First-principles data

We ran r2SCAN on La2In3Al in Fmmm and found that its DOS within ~0.4 eV of E<sub>F</sub> is 0.548 states/eV per atom.

When Ti<sub>3</sub>Pd<sub>5</sub> in P4/mmm, no. 123 (at 10 GPa) is calculated with r2SCAN, the relative volume change is -4.907 %.

We ran HSE06 on BiF3 in P63/mmc and found that its cell parameter a is 4.086 Å, its lattice parameter c is 7.166 Å, its mass density is 8.525 g/cc and its mean nearest-neighbor separation is 2.349 Å. In the lab, BiF3 (phase not stated) shows a density of 8.3 g/cm³.

We ran r²SCAN+rVV10 shifted to the HSE06 gap on C<sub>14</sub>H<sub>10</sub>F<sub>2</sub>N<sub>2</sub>O<sub>2</sub> in P2<sub>1</sub>/c, no. 14 and found that its refractive index extrapolated to infinite wavelength is 1.81, its optical permittivity ε<sub>opt</sub> is 3.29, its refractive index at 589 nm is 1.88, its long-wavelength birefringence is 0.320, its optical anisotropy Δn (589 nm) is 0.368 and its Abbe value is 16.

We ran r2SCAN on Sr<sub>5</sub>Rh in Pnma, no. 62 and found that its μ<sub>0M</sub> is 0.010 T and its spin polarisation P(E<sub>F</sub>) is 1 %.

When holes in AgAlS<sub>2</sub> in P3m1, no. 156 is calculated with HSE06 + SOC, the Seebeck coefficient at 900 K and a carrier concentration of 1e+18 cm⁻³ is 796 μV/K, the Seebeck coefficient at 900 K and a carrier concentration of 1e+19 cm⁻³ is 598 μV/K, the Seebeck coefficient at 900 K and a carrier concentration of 1e+20 cm⁻³ is 400 μV/K and the Seebeck coefficient at 900 K and a carrier concentration of 1e+21 cm⁻³ is 214 μV/K.

We ran AM05 on Zr<sub>3</sub>Sc<sub>3</sub>Ru<sub>2</sub>Pt<sub>4</sub> in I4/mmm, no. 139 and found that its DOS within ~0.4 eV of E<sub>F</sub> is 0.637 states/eV per atom.

When Cs<sub>4</sub>Cl<sub>3</sub>F in Cmmm, no. 65 is calculated with r²SCAN+rVV10, the main component V<sub>zz</sub> of the EFG tensor at F is -0.35 ×10²¹ V/m² and the quadrupole asymmetry parameter for fluorine is 0.97.

We ran r2SCAN on monoclinic K2NaAsO4 in P2_1/m and found that its formation energy relative to the convex hull is 0.0 meV per atom, its cohesive energy per atom is 4.02 eV/atom and its mass density is 3.05 g/cc.

When In<sub>2</sub>Si<sub>2</sub>O<sub>7</sub> in C2/m, no. 12 (+1.6% uniaxial strain along [001]) is calculated with PBEsol (remark: doubtful), the hole effective mass m<sub>h</sub>* harmonically averaged over directions is 2.013 m₀.

We ran r2SCAN on thortveitite (Sc2Si2O7) in C2/m and found that its main component V<sub>zz</sub> of the EFG tensor at Sc is 3.87 ×10²¹ V/m², its quadrupole asymmetry parameter for scandium is 0.50, its Sc quadrupolar coupling constant C<sub>Q</sub> (absolute value) is 20.6 MHz, its highest pure quadrupole resonance frequency of scandium is 4.30 MHz, its main component V<sub>zz</sub> of the EFG tensor at Si is 1.96 ×10²¹ V/m² and its quadrupole asymmetry parameter for silicon is 0.35.

We ran r2SCAN on RbTi<sub>2</sub>SbO<sub>6</sub> in C2/c, no. 15 and found that its main component V<sub>zz</sub> of the EFG tensor at Rb is 4.16 ×10²¹ V/m², its quadrupole asymmetry parameter for rubidium is 0.16, its Rb quadrupolar coupling constant C<sub>Q</sub> (absolute value) is 13.4 MHz, its highest pure quadrupole resonance frequency of rubidium is 6.74 MHz, its main component V<sub>zz</sub> of the EFG tensor at Ti is -4.13 ×10²¹ V/m² and its quadrupole asymmetry parameter for titanium is 0.32.

We ran r²SCAN shifted to the HSE06 gap on Cs<sub>2</sub>NaNbF<sub>6</sub> in Fm-3m, no. 225 and found that its direct absorption coefficient at 589 nm is 0.00 per μm and its η<sub>max</sub> of an ideal 0.5 μm thick solar cell (direct transitions only) is 0.0 %.

We ran r2SCAN on Cr<sub>9</sub>FeB<sub>6</sub> in I4/m, no. 87 and found that its N(E<sub>F</sub>) is 0.58 per eV per atom.

We ran r2SCAN on AuSbS in P2<sub>1</sub>3, no. 198 and found that its real permittivity ε′ at 633 nm is -0.75 and its ε<sub>2</sub> at 633 nm is 11.

When Sr<sub>2</sub>TeSe in P4/mmm, no. 123 is calculated with r²SCAN+rVV10 shifted to the HSE06 gap, the calculated absorption onset energy minus bandgap is 0.67 eV, the direct absorption onset at α = 10 μm⁻¹ is 3.47 eV, the direct absorption coefficient at 589 nm is 0.00 per μm and the η<sub>max</sub> of an ideal 0.5 μm thick solar cell (direct transitions only) is 4.0 %.

When Mo<sub>2</sub>SeS<sub>3</sub> in P-6m2, no. 187 is calculated with r²SCAN and r²SCAN+rVV10 (remark: signs depend on the cell's orientation), the ionic contribution to the Pockels coefficient r<sub>22</sub> is 0.00 pm/V.

We ran r2SCAN on YScPd<sub>2</sub> in P4/mmm, no. 123 and found that its average interband ε₂ between 800 and 2500 nm is 11.

When Sr<sub>4</sub>SiGeO<sub>8</sub> in F222, no. 22 (+2.25% shear strain between [100] and [001]) is calculated with B3LYP, the calculated band-gap energy is 5.54 eV.

We ran r2SCAN on Mg<sub>2</sub>Ni<sub>2</sub>RuZn<sub>5</sub> in P4/mbm, no. 127 and found that its free-carrier plasma frequency is 4.04 eV, its root-mean-square Fermi velocity is 5.66 ×10⁵ m/s, its figure of merit ρ<sub>0λ</sub> is 18.0 ×10⁻¹⁶ Ω m², its minimum unscreened plasma frequency is 3.02 eV, its maximum plasma frequency is 5.53 eV and its figure of merit ρλ along the optimal transport axis is 9.96 ×10⁻¹⁶ Ω m².

When CaNi2F6 in Pbcn is calculated with HSE06, the calculated band-gap energy is 6.27 eV.

We ran PBEsol on ZnCd3S4 in I-42m and found that its calculated lowest direct band-gap energy E<sub>dir</sub> is 1.187 eV.

We ran r2SCAN on Y<sub>3</sub>Rh<sub>2</sub> in P-3m1, no. 164 and found that its Y 4d partial density of states at the Fermi level per eV per Y atom is 0.63 and its Rh 4d partial density of states at the Fermi level per eV per Rh atom is 0.12.

When SnSiGe<sub>2</sub> in Pmc2<sub>1</sub>, no. 26 is calculated with HSE06, the calculated lowest direct band-gap energy E<sub>dir</sub> is 0.385 eV.